According to DD-RSH-CAM, as a correction to r²SCAN+rVV10, a (100)-oriented cristobalite-type BAsO₄ surface has a surface IP (DD-RSH-CAM) of 13.08 eV and an E_vac − E_CBM (DD-RSH-CAM) of 3.61 eV.